Simulation summary

With GGA-PBEsol, we obtain for the (11-20) surface of wurtzite AlN in P63mc (4.7 Å film) a valence band maximum below the vacuum level of 5.43 eV. Measurements on AlN (P63mc) find a surface ionisation energy of 9.5 eV (air-exposed epitaxial film, unchanged after sputter and anneal, synchrotron ARUPS).
Calculations on tetragonal MgNaAs in P4/nmm with PET-OMAD-S (machine-learned potential) yield a bulk modulus B0 of 32 GPa.
With a learned potential, we obtain for cubic PtRhMgSc in F-43m (pair: Pt Rh) a lowest energy to swap two atoms with a machine-learned force field (MLFF-optimized cells, not reoptimized by DFT) of 0.12 eV and an E(lowest other ordering) − E(crystal) from an ML potential (ML-relaxed cells without DFT relaxation, smallest cells only unless clearly negative in another) of 2 meV/atom.
With r2SCAN+U, we obtain for tetragonal TiMnCl5 in I41/a a heat of formation of -1.77 eV per atom.
With HSEsol, we obtain for monoclinic CdCuBS3 in P21 a calculated smallest direct band-gap energy Eg,dir of 2.99 eV and a crystallographic density Dx of 4.65 g/cm³.
Calculations on orthorhombic MnTi2Si6 in C222 with r²SCAN yield a total magnetic moment per atom of 0.20 μ_B/atom.
With r2SCAN+rVV10, we obtain for beta-CsBiS2 in P21/c a pressure coefficient of the mean refractive index of 56.00 10⁻³ per GPa, a highest photoelastic stress coefficient of 58.87 per TPa, a maximum M2 (longitudinal acoustic mode) of 208.22 10⁻¹⁵ s³/kg and a maximum n⁷p²/(ρv) for Brillouin scattering of 2685 10⁻⁹ m² s/kg.
Calculations on Li2PtO2 in Immm with GGA-PBEsol yield a heat of formation of -1.35 eV per atom.
Calculations on monoclinic ZrLu2F10 in P21 with r²SCAN yield a total magnetic moment per atom of 0.00 μ_B/atom.
Calculations on tetragonal Zn2CdMgO4 in P4mm with GGA-PBE yield a calculated smallest valence-to-conduction band gap at the same k-point of 2.093 eV.
With r²SCAN, we obtain for orthorhombic SnPb2F6 in Imm2 a cell volume per atom of 17.4 Å³/atom.
With LDA, we obtain for Au2SnIn in P3m1 a calculated band-gap energy of 0.00 eV.
Calculations on Pb4OSe3 in P21/m with r2SCAN+rVV10 yield a crystallographic density Dx of 8.21 g/cm³, a decomposition energy (negative if stable) of 54 meV/atom and an energy of cohesion of 3.69 eV per atom.
Calculations on K2Zr(BO3)2 in R-3m with HSE06, on the structure from r2SCAN, of the electrons alone, at long wavelengths yield a HSE06 birefringence of 0.154 and a HSE06 refractive index of 1.709.
Calculations on Cr substituting for vanadium (Cr_V) in tetragonal NiCoV2Si2 in P-4m2 (1 of 8 replaced) with GGA-PBE yield a lattice constant a of 3.853 Å, a length of lattice vector c of 5.455 Å, a mean dopant-site bond length (CN = 10) of 2.597 Å and a per-atom volume change ΔV/V0 of 0.223 %.
With r²SCAN, we obtain for RaMg(CO3)2 in R-3m a cell volume per atom of 12.6 Å³/atom.
With r²SCAN, we obtain for orthorhombic NiBa2P in Amm2 a cell volume per atom of 27.7 Å³/atom.
With r2SCAN+D3(BJ), we obtain for Janus SnSSe in P3m1 a cell volume per atom of 24.6 Å³/atom.
Calculations on SrCaCu4Ga2 in R-3m with r2SCAN+rVV10 yield a cell volume per atom of 19.5 Å³/atom.
Calculations on trigonal ordered Si0.5Sn0.5 in P-3m1 with GGA-PBE (remark: doubtful: it includes the strain energy of another functional's geometry) yield a heat of formation of 0.26 eV per atom.
Calculations on NaLiBr2 in Pmc21 with r²SCAN (remark: without LO-TO splitting) yield a highest-frequency Γ mode without LO–TO splitting of 330 cm⁻¹.
Calculations on cubic Pb2Ni3S2 in I213 with GGA-PBE yield a crystallographic density Dx of 8.16 g/cm³, a decomposition energy (negative if stable) of -18 meV/atom, an energy of cohesion of 4.09 eV per atom and a N(EF) of 0.52 per eV per atom. Experimentally, Pb2Ni3S2 (rhombohedral (shandite), R-3m) has a density of 8.828 g/cm³ (calculated from X-ray cell).
With HSE, we obtain for a sheet of Sb8Se6Te5S (remark: doubtful: a label or description may not fit the structure that was computed) a calculated band-gap energy of 0.94 eV.
With GFN1-xTB (tight binding), we obtain for SnGe7Si4 in Cm (-0.75% biaxial strain in the (010) plane) a strain energy Es of 1.168 meV/atom and an average in-plane normal stress (+ tensile, − compressive) of -1.023 GPa.